Computed values

PdNiGe2 [P2_1/m], (0 1 0) surface, 7.0 Å film | HSE06 | D(E) averaged from about 0.2 eV below to about 0.2 eV above E_F: 0.298 states/eV per atom
Ir2ZnAl [P4/mmm] | r2SCAN | K_0: 242 GPa
CaAg8Te6 [R-3] | r²SCAN+rVV10 | DOS at E_F with SOC: 0.47 per eV per atom
K3PaGe2Te6 [C2/m] | r²SCAN+rVV10 | atomic volume: 33.9 Å³/atom
carbon disulfide (CS2) [P4_2/mnm], at 1.5 GPa | MGGAC | conduction-band effective mass: 1.01 mₑ
CuRuF6 [P-1], (010) surface, ending in F over 2 F | r2SCAN | scalar surface stress ½ Tr f (positive if tensile): 0.3 N/m
ordered AuAl0.5Ga0.5Se2 [I222] | rev-vdW-DF2 | E_form: -0.46 eV/atom
Ti2TaB [Cmcm] | r2SCAN | atomic volume: 14.2 Å³/atom
LaAg3P2S8 [C2/c] | r2SCAN | E_form: -0.71 eV/atom
cubic antiperovskite Ba3SnN | LDA | D(E) averaged from about 0.2 eV below to about 0.2 eV above E_F: 1.394 states/eV per atom
Yb5Mn2O12 [C2/m] | r²SCAN+U | ρ_calc: 8.52 g/cm³
BaCuTeF [P4/nmm] | r²SCAN shifted to the HSE06 gap | calculated absorption threshold measured from the band-gap energy: 0.70 eV | absorption threshold for vertical transitions at α = 10 μm⁻¹: 3.37 eV | direct-transition absorption coefficient α(589 nm): 0.14 per μm | theoretical maximum power conversion efficiency of a 0.5 μm thick solar cell from direct absorption: 8.3 %
Sr2Ag4Zn3 [Fmmm] | r2SCAN | imaginary part of the interband dielectric function at 3 eV: 4.8 | imaginary part of the interband dielectric function at 5 eV: 4.3
Rh2MnIn [P4/mmm] | r²SCAN with spin–orbit coupling | magneto-crystalline anisotropy energy density K_MCA: -0.26 MJ/m³ | MCA energy: -0.099 meV per magnetic atom | magnetic polarization J (spin only): 0.89 T
KYS2 [R-3m] | GAM | average high-frequency dielectric constant: 4.490 | static refractive index n(0) averaged over directions: 2.119 | refractive index difference n_e − n_o: -0.259
La2Zn3Al5 [P-4m2] | r2SCAN | width of the hyperbolic region: 0.00 eV | average interband ε₂ between 800 and 2500 nm: 53
P2TeS6 [R3] | r²SCAN+rVV10 | average Bader volume per P atom: 10.9 Å^3 | average Bader volume per Te atom: 20.6 Å^3 | average Bader volume per S atom: 28.4 Å^3
SbSe2 [C2/m] | r²SCAN with spin–orbit coupling (remark: The undoped crystal's own electrons and holes change the coefficient by 10 μV/K or more up to 10¹⁹ per cm³ at 900 K, and the second set's often at heavier doping and lower temperature too. Those values hang on the gap, and on giving electrons and holes the same relaxation time. r2SCAN usually makes a gap too narrow. HSE06 gives these bands a gap of 1.14 eV) | electrical conductivity per relaxation time σ/τ of the undoped material in its most conductive direction at 600 K: 0.0037 ×10¹⁸ per Ω m s | electrical conductivity per relaxation time σ/τ of the undoped material in its most conductive direction at 900 K: 0.11 ×10¹⁸ per Ω m s | σ_2/τ (undoped, 600 K): 0.0032 ×10¹⁸ per Ω m s | σ_2/τ (undoped, 900 K): 0.090 ×10¹⁸ per Ω m s | undoped electrical conductivity over relaxation time along the third principal axis at 600 K: 0.0015 ×10¹⁸ per Ω m s | undoped electrical conductivity over relaxation time along the third principal axis at 900 K: 0.049 ×10¹⁸ per Ω m s
NiAs2O4 [P4_2/mbc], at 300 K | r²SCAN+U | median mean free path Λ of thermal energy carriers: 54 nm | median heat-carrier speed: 2.7 km s⁻¹ | median τ_ph (heat carriers): 19 ps
LaIrPd [Imma] | HSE06 | Debye temperature Θ_D from the average sound velocity: 235.3 K
Pm-3m YZn(100) on Fm-3m CaO(100), fit 2 | r²SCAN+rVV10 (remark: this method failed a lab check: work of separation) | interfacial work of separation: 1.58 J m⁻²
Cs3Er2PuS6 [C2/m] | HSE06 (remark: 4f levels left out) | calculated smallest direct gap: 2.62 eV
InSb2Se4Br [C2/m] | r²SCAN+rVV10 | in-plane conduction-band effective mass: 0.26 mₑ | electron density-of-states effective mass: 0.54 mₑ | N_C (300 K): 9.8e+18 per cm³ | spacing of the two lowest CBs: 0.16 eV | effective mass of a hole (m*_h): 0.79 mₑ | hole eff. mass (in-plane): 0.63 mₑ
CsAgIrF6 [C2] | r²SCAN shifted to the HSE06 gap | refractive index at 589 nm at 4° to the c axis: 1.53 | n (λ = 589 nm, E nearly ⊥ bc): 1.74 | refractive index n_b at 589 nm: 2.01
ordered Cd0.2Zn0.8S0.6Te0.4 [R3m], +1.5% biaxial strain in the (11-20) plane | HSE06 (remark: without LO-TO splitting) | highest-frequency Γ mode without LO–TO splitting: 322 1/cm
triclinic CaSi2O5, Ca/Si site exchange, charge: 0 | r2SCAN | ΔE for site exchange of a nearby atom pair: 5.31 eV
BaCuScSeS2 [Cmcm], (0 1 1) surface, Cu termination above SeS | r2SCAN | E_surf: 0.55 J m⁻²
SnSiP3 [Pnma] | r2SCAN | G: 38.3 GPa | Young's modulus E: 95.5 GPa | Poisson's ratio ν: 0.25 | ρ_calc: 3.74 g/cm³ | bulk modulus of elasticity: 60.9 GPa | universal elastic anisotropy (A_U): 0.64
Sn3SeTe2 [P-3m1], on the lattice of Ge3SeTe2 | CHGNet 0.3.0 (machine-learned potential) | min. optical phonon freq. at Γ (imag. as negative): 48.49 1/cm
ilmenite-type lithium metaarsenate [R-3] | r2SCAN | phonon cutoff frequency: 781 1/cm | frequency of the highest longitudinal optical (LO) mode at the Γ point: 779 1/cm | average phonon frequency ⟨ω⟩: 443 1/cm | Θ_D from the first moment of the phonon DOS: 850 K | largest gap in the phonon spectrum: 0 1/cm | zero-point energy: 82.4 meV/atom
InSiTe3 [P-31m], Ca on the In site, 1 in 6 | r2SCAN (remark: doubtful: it includes the strain energy of another functional's geometry) | energy of substitution: -1.93 eV
Pr2Hf2O5S2 [I4/mmm], on the lattice of Pr2Ti2O5S2 | PBEsol | net magnetization: 0.36 μ_B/atom